Crystal  Space group  Method  Remark  Result
NbMo3S2Se6  P-6m2  GFN1-xTB (tight binding)  doubtful: it relaxed to a cell whose proportions differ from the given one's by over 8%  unit-cell volume (Z = 1) 225.5 Å³
In2(PO4)F  Pna21  HSE  -  unit cell volume 1004 Å³; number of atoms in the cell 64; volume per atom 15.69 Å³
BaYSi2  Cmcm  r²SCAN  -  cell volume 433.8 Å³; number of formula units Z 4
Mo3Ge4Si2  Pmmn  r²SCAN  -  cell volume 274.9 Å³; number of formula units Z 2; volume per atom 15.27 Å³
CoNiGeSi  Pmn21  GGA-PBEsol  -  volume of the unit cell 97.85 Å³; number of formula units Z 2
NdMn6Pb6  Immm  GGA-PBE  -  conventional cell volume 559.0 Å³; number of atoms in the cell 26; volume per atom 21.50 Å³
MgZn2Se2Te  P3m1  PET-OMat-S (machine-learned potential)  -  conventional cell volume (6 atoms) 161.3 Å³
CdBeO2  I-42d  r²SCAN  -  volume of the conventional unit cell 165.6 Å³; number of formula units Z 4
Pd2Cd3  P-3m1  PET-OMat-S (machine-learned potential)  -  volume of the unit cell (5 atoms) 102.2 Å³
HfAgCu  P4/nmm  optB86b-vdW  -  cell volume V (6 atoms) 99.70 Å³; volume per atom 16.62 Å³
SnSi3O8  C2  rigid-ion Morse (force field)  -  volume of the unit cell 354.5 Å³; number of atoms in the cell 24
Cd2SSe  R3m  GGA-PBEsol  -  unit cell volume (hexagonal axes) 317.7 Å³; number of atoms in the cell 12; volume per atom 26.48 Å³
AlGa3N3P  Cm  GGA-PBEsol  -  unit cell volume (Z = 2) 210.5 Å³
Hf4SiC2As  P-6m2  PET-OMat-S (machine-learned potential)  -  unit cell volume 126.3 Å³; number of formula units Z 1; volume per atom 15.78 Å³
La2ZnO4  Cmce  r²SCAN  -  unit-cell volume (28 atoms) 393.4 Å³
Ga2AlBAs4  P3m1  LDA  -  conventional cell volume (8 atoms) 159.8 Å³